| Formula | Space group | Case | Method | V/N [Å3/atom] |
|---|---|---|---|---|
| AgSn2 | Fm-3m | -0.8% biaxial strain in the (111) plane | PET-OMAD-S (machine-learned potential) | 25 |
| Y2CoIrGa4 | Amm2 | - | DFT (r2SCAN) | 18 |
| Ba4Po3O10 | I4/mmm | - | DFT (r2SCAN) | 18 |
| NbW5Mo2 | I4/mmm | - | hybrid DFT (HSE06) | 16 |